DFT results

Within GGA-PBEsol, intermetallic ZrTaCo2Ni2 (Imm2) is found to have a volume of the unit cell of 153.6 Å³ and a number of atoms in the cell of 12.

Within r²SCAN, calcium zirconium nitride (CaZrN2) (R-3m) is found to have a unit-cell volume (hexagonal axes) of 159.2 Å³, a number of formula units Z of 3 and a volume per atom of 13.27 Å³.

Hf2Fe2Co5 (Fmmm) was studied in r²SCAN, where its volume of the unit cell (Z = 4) equals 472.0 Å³.

Within GGA-PBEsol, Zr4IrPt3Ga2Al2 (Imm2) is found to have a volume of the unit cell (Z = 2) of 400.4 Å³.

LiHB2O4 (P21) was studied in r²SCAN, where its cell volume equals 112.8 Å³ and its number of formula units Z equals 2.

copper scandium telluride (CuScTe2) (Fd-3m) was studied in HSE06, where its unit-cell volume (Z = 16) equals 1811 Å³ and its volume per atom equals 28.29 Å³.

TaPO5 (C2/c) was studied in r²SCAN, where its conventional cell volume (28 atoms) equals 354.8 Å³.

Within vdW-DF3-opt2, Al5As4Sb (Imm2) is found to have a conventional cell volume of 485.5 Å³, a number of formula units Z of 2 and a volume per atom of 24.27 Å³.